| formula | space group | case | functional | remark | ΔE_sub [eV] |
|---|---|---|---|---|---|
| YSc₃In₃N₇ | Cm | In-site Sn (Sn_{In}) (site 2 of 3), 1-in-9 replacement | DFT (LDA) | doubtful: it includes the strain energy of another functional's geometry | 0.68 |
| LiZn₂GaS₄ | I4̄2m | Zn-site Al (Al_{Zn}), 1-in-8 replacement | r2SCAN+rVV10+SOC | - | 1.33 |
| calcium indate (CaIn₂O₄) | Cmcm | O-site P (P_{O}) (next to 2 Ca and 3 In), 1-in-16 replacement | SevenNet-0 (machine-learned potential) | - | 5.19 |
| Sc4SbTe3 | C2/m | I substituting for Te (site 1 of 2), 1 in 18 | MS-B86bl | - | 1.39 |